{"compound": "Ni7ZnAs2", "space_group": "I4/mmm", "method": "r2SCAN", "small-sphere absorption in water over the 400–700 nm range [μm²/μm³]": 20, "small-sphere absorption in water over the 700–1350 nm range [μm²/μm³]": 4.4}
{"compound": "Na2Hg2CaBi2", "space_group": "R-3m", "system": "+2% biaxial strain in the (0001) plane", "method": "r2SCAN", "a [Å]": 5.330, "cell parameter along the c axis [Å]": 26.31, "density [g/cm³]": 6.966, "average nearest-neighbor distance [Å]": 3.222, "shortest center-to-vertex distance in the Bi coordination polyhedron [Å]": 3.149, "longest Bi bond length in the first coordination shell [Å]": 3.672}
{"compound": "β-Ga2O3", "system": "Mg_Ga–S_O center", "method": "PBE0", "binding energy (energy released on pairing) for (Mg_Ga–S_O)⁺ formed from Mg_Ga⁻ + S_O²⁺ [eV]": 0.89, "binding energy (energy released on pairing) for (Mg_Ga–S_O)⁻ formed from Mg_Ga⁻ + S_O⁰ [eV]": -0.09}
{"compound": "Ca2CuO2F2", "space_group": "I4/mmm", "method": "r2SCAN+U", "size of the Cu NMR quadrupolar coupling CQ [MHz]": 15.5, "frequency of the uppermost Cu NQR line [MHz]": 7.73, "zz component of the O electric-field-gradient tensor in its principal axis system [×10²¹ V/m²]": 11.0, "(Vxx − Vyy)/Vzz at the O site": 0.34, "size of the O NMR quadrupolar coupling CQ [MHz]": 6.80, "frequency of the uppermost O NQR line [MHz]": 2.00}